First-principles data

AlN (F-43m) by DFT-HSE06 -> cell volume (8 atoms) 83.20 Å³
Ba₄SiGeO₈ (#31) by DFT-r2SCAN -> cell volume 460.8 Å³, number of formula units Z 2
T2-Al₂MgC₂ by DFT-PBE -> cell volume (5 atoms) 57.91 Å³
MgB₂O₄ (#87) by MACE-MPA-0 (machine-learned potential) -> cell volume 142.6 Å³, number of atoms in the cell 14